Simulation summary

TbHo$_{2}$TmN$_{4}$ (terbium holmium thulium nitride) (P2/m) by r²SCAN shifted to the HSE06 gap (remark: 4f levels left out) → calculated onset energy in excess of the band gap E$_{g}$ 0.32 eV, photon energy at which the direct absorption coefficient reaches 10 μm⁻¹ 1.39 eV, direct absorption coefficient at 589 nm 21 per μm, limiting efficiency of a 0.5-micrometre-thick solar cell based on the direct absorption spectrum 22.7 %
LaRhH$_{4}$ (lanthanum rhodium hydride) (Immm) by r2SCAN → ΔE$_{hull}$ 0.0 meV per atom, atomisation energy per atom 3.73 eV per atom, D$_{calc}$ 6.19 g/cm3
Mg-Zr-Ru compound MgZr$_{5}$Ru$_{6}$ (Immm) by r2SCAN → average volume per atom 16.9 Å3/atom
SrAg$_{2}$FeF$_{8}$ (strontium silver iron fluoride) (P2/m) by r²SCAN+U → formation energy from the elements -2.43 eV per atom
PbY$_{2}$NpO$_{8}$ (lead yttrium neptunium oxide) (Cmmm) by r2SCAN → ΔE$_{hull}$ 52 meV per atom, atomisation energy per atom 6.04 eV per atom, D$_{calc}$ 7.14 g/cm3, energy of formation including the spin-orbit interaction -2.867 eV per atom
Co4SnSb12 (Im-3) by r2SCAN → reflectivity (450 nm) 63 %, reflectivity (550 nm) 61 %, reflectivity (633 nm) 59 %, reflectivity (650 nm) 59 %
Y-Rh-Sn compound YRh$_{2}$Sn (P6$_{3}$/mmc) by r2SCAN → absorption cross section per unit volume of a small sphere in water from 400 to 700 nm 20 μm²/μm³, absorption cross section per unit volume of a small sphere in water from 700 to 1350 nm 5.4 μm²/μm³
Ca-Pd-Al compound CaPdAl$_{3}$ (P2$_{1}$/m) by r2SCAN → Pd quadrupolar coupling magnitude 41.3 MHz, highest NQR transition frequency for Pd 11.4 MHz